r²SCAN predicts that elpasolite AlLiK2F6 has a total spin moment of 0.00 μB per formula unit.